| Crystal | Space group | Case | Method | Remark | Result |
|---|---|---|---|---|---|
| Ba2In2Ga | C2/m | - | r²SCAN | - | imaginary part of the dielectric constant due to interband transitions at 3 eV 9.8; imaginary part of the dielectric constant due to interband transitions at 5 eV 5.2 |
| NaBiWO4(SO4) | I-4, No. 82 | - | r²SCAN | - | Eg (r2SCAN, no SOC) 4.32 eV |
| BiF5 | C2/c, No. 15 | - | r2SCAN+rVV10 | - | E_f -1.97 eV per atom |
| Al2VCl8 | C2/c, No. 15 | - | r2SCAN+U+rVV10 | - | square root of the a-axis mean-square displacement of Cl at 298 K 0.163 Å; root-mean-square displacement of chlorine atoms along b at 298 K 0.174 Å; √⟨u_c²⟩ of Cl at 298 K 0.146 Å |
| WNi9Ge2 | P4/mmm | - | r²SCAN | - | E_f -0.15 eV per atom |
| ZrV2S5Se | Cm, No. 8 | - | HSE06 | - | near-Fermi-level density of states (DOS, window half-width ≈ 0.2 eV) 0.152 states/eV per atom; degree of spin polarisation around EF 58.28 %; highest spin magnetic moment among all atomic sites 1.233 μB |
| SrTeS2 | C2/c, No. 15 | hole carriers | r2SCAN + SOC | The undoped crystal's own electrons and holes change the coefficient by 10 μV/K or more up to 10¹⁹ per cm³ at 900 K, and the second set's often at heavier doping and lower temperature too. Those values, of which some even have their sign reversed, hang on the gap, and on giving electrons and holes the same relaxation time. r2SCAN usually makes a gap too narrow. HSE06 gives these bands a gap of 1.45 eV | thermoelectric power at room temperature and a carrier density of 1e+18 cm⁻³ 708 μV K⁻¹; thermoelectric power at room temperature and a carrier density of 1e+19 cm⁻³ 510 μV K⁻¹; thermoelectric power at room temperature and a carrier density of 1e+20 cm⁻³ 313 μV K⁻¹; thermoelectric power at room temperature and a carrier density of 1e+21 cm⁻³ 123 μV K⁻¹ |
| BaAg3Cd2 | P6/mmm | - | r²SCAN | - | average Bader volume of Ba 28.5 Å^3; average Bader volume of Ag 24.0 Å^3; average Bader volume of Cd 22.0 Å^3 |
| Hf2GeN | P63/mmc, No. 194 | - | r²SCAN | - | average Bader volume of Hf 13.3 Å^3; average Bader volume of Ge 22.2 Å^3; average Bader volume of N 12.0 Å^3 |
| CuS2Br6 | P-1, No. 2 | (1 1 -3) slab | r2SCAN+rVV10 | - | specific surface energy 0.24 J/m^2 |
| ferroelectric CsH2AsO4 | - | - | r2SCAN + SOC | - | r²SCAN energy gap with spin-orbit interaction 4.87 eV |
| TiAgCu | I4mm, No. 107 | on the lattice of ZrAgCu | HSE06 | - | calculated energy gap 0.00 eV |